First-principles data

| Formula | Symmetry | Case | observed | Theory | Result |
|---|---|---|---|---|---|
| B2NP | Cm, #8 | +0.75% strain applied along the [010] axis | - | r2SCAN+D3(BJ) | lattice parameter a 5.733 angstrom; b lattice parameter 2.779 angstrom; c-axis length 4.948 angstrom; D_calc 2.866 g cm⁻³; average nearest-neighbor distance ⟨dNN⟩ 1.618 angstrom; shortest N–neighbor distance in the first coordination shell 1.524 angstrom |
| 3C-SiC | F-43m | +4.5% uniaxial strain along [111] | unstrained SiC (3C, F-43m): hole mobility 100 cm²/(V s) (298 K); unstrained SiC (zincblende, F-43m): electron mobility 950 cm²/(V s) (298 K) | PBEsol on HSE06 bands+SOC | orientation-averaged electron mobility at 300 K 1499 cm²/(V s); electron mobility along the stress direction at 300 K 1550 cm²/(V s); average electron mobility perpendicular to the stress at 300 K 1473 cm²/(V s); μp at 300 K (isotropic average) 235.5 cm²/(V s); longitudinal hole mobility μh (along the stress, T = 300 K) 72.82 cm²/(V s); average hole mobility perpendicular to the stress at 300 K 316.8 cm²/(V s) |